Crystal & Symmetry & Method & Result \\
\hline
Ce3 Pb4 Sn3 & No. 65 & DFT-r2SCAN & Pb 6p electron count per atom (filled states) 2.3; occupied Pb 6p band center relative to the Fermi level -2.34 eV; Sn 5s electron count per atom (filled states) 1.5; occupied Sn 5s band center relative to the Fermi level -7.00 eV; Sn 5p electron count per atom (filled states) 2.5; occupied Sn 5p band center relative to the Fermi level -2.16 eV \\
Au4 Ge4 Y3 & No. 71 & DFT-r2SCAN & Ge 4p electron count per atom (filled states) 3.2; occupied Ge 4p band center relative to the Fermi level -3.49 eV \\
Ag4 In2 Mg3 & No. 164 & DFT-r2SCAN & Ag 4d electron count per atom (filled states) 9.8; occupied Ag 4d band center relative to the Fermi level -5.61 eV; In 5s electron count per atom (filled states) 1.5; occupied In 5s band center relative to the Fermi level -6.21 eV; In 5p electron count per atom (filled states) 3.3; occupied In 5p band center relative to the Fermi level -3.08 eV \\
Ce3 Ge13 Ru4 & No. 105 & DFT-r2SCAN & Ge 4s electron count per atom (filled states) 1.4; occupied Ge 4s band center relative to the Fermi level -8.26 eV; Ge 4p electron count per atom (filled states) 2.5; occupied Ge 4p band center relative to the Fermi level -3.05 eV \\
ordered Cs$_{0.5}$Rb$_{0.5}$CuF$_{4}$ & No. 82 & DFT-r2SCAN & F 2p electron count per atom (filled states) 5.6; normalized first moment of the occupied F 2p projected density of states about the VBM -1.91 eV \\
La2 Pd2 Sn1 & No. 71 & DFT-r2SCAN & La 5d electron count per atom (filled states) 2.1; occupied La 5d band center relative to the Fermi level -2.36 eV; La 4f electron count per atom (filled states) 0.2; occupied La 4f band center relative to the Fermi level -1.91 eV; Pd 4d electron count per atom (filled states) 9.3; occupied Pd 4d band center relative to the Fermi level -3.31 eV \\
La3 Si4 & No. 63 & DFT-r2SCAN & La 5d electron count per atom (filled states) 2.2; occupied La 5d band center relative to the Fermi level -2.13 eV; La 4f electron count per atom (filled states) 0.2; occupied La 4f band center relative to the Fermi level -1.58 eV; Si 3p electron count per atom (filled states) 2.8; occupied Si 3p band center relative to the Fermi level -2.50 eV \\
AcRhSbO6 & P-31c & DFT-r2SCAN & Sb 5s electron count per atom (filled states) 0.7; Sb 5p electron count per atom (filled states) 1.0; O 2p electron count per atom (filled states) 4.8 \\
Cs1 Ga3 I8 & No. 12 & r2SCAN+rVV10 & Cs 5p electron count per atom (filled states) 6.0; normalized first moment of the occupied Cs 5p projected density of states about the VBM -8.09 eV; Ga 4s electron count per atom (filled states) 1.4; normalized first moment of the occupied Ga 4s projected density of states about the VBM -5.40 eV; Ga 4p electron count per atom (filled states) 1.6; I 5p electron count per atom (filled states) 5.2 \\
C$_{32}$H$_{28}$Cl$_{2}$CuN$_{4}$ & No. 2 & r2SCAN+rVV10 & N 2p electron count per atom (filled states) 3.3; normalized first moment of the occupied N 2p projected density of states about the VBM -5.51 eV; H 1s electron count per atom (filled states) 0.7; normalized first moment of the occupied H 1s projected density of states about the VBM -6.10 eV; Cu 3d electron count per atom (filled states) 9.3; normalized first moment of the occupied Cu 3d projected density of states about the VBM -2.41 eV \\
Ge3 In6 Ni5 Y7 & No. 174 & DFT-r2SCAN & In 5p electron count per atom (filled states) 2.3; occupied In 5p band center relative to the Fermi level -2.59 eV; Ge 4s electron count per atom (filled states) 1.3; occupied Ge 4s band center relative to the Fermi level -8.83 eV; Ge 4p electron count per atom (filled states) 3.2; occupied Ge 4p band center relative to the Fermi level -2.61 eV \\
Ga1 O6 Ta1 Ti1 & No. 102 & DFT-r2SCAN & Ta 5d electron count per atom (filled states) 2.2; normalized first moment of the occupied Ta 5d projected density of states about the VBM -4.13 eV; O 2p electron count per atom (filled states) 4.9; normalized first moment of the occupied O 2p projected density of states about the VBM -2.79 eV \\